Computed values

crystal	symmetry	theory	unit-cell volume (Z = 8) [Å³]	volume per atom [Å³]
Ta$_3$Te$_2$	Aem2	DFT (PBE)	1079	26.97